First-principles data

Compound	Symmetry	Case	Functional	Result
strontium zinc oxide (SrZn2O3)	#71	strontium-site lanthanum	DFT-HSE06	E(+1/0) - E_VBM 2.97 eV; donor ionization energy (+1/0) 0.01 eV
CrTe2F	#166	-	r2SCAN+rVV10	DOS at the Fermi level (SOC included) 0.40 per eV per atom
Pmc21 InGaN2(010) [wurtzite (10-10)] deposited on R-3m RbTmO2(10-14)	-	-	r2SCAN+rVV10	separation work 0.99 J m-2; closest atomic contact across the interface 1.96 Å; interface dipole potential step ΔV 3.12 eV
SrCaAg intermetallic	#12	-	DFT-r2SCAN	CIELAB lightness L* 87; CIE 1976 a* coordinate -1; CIELAB yellow-blue coordinate b* 20; chroma in the CIE L*a*b* colour space 20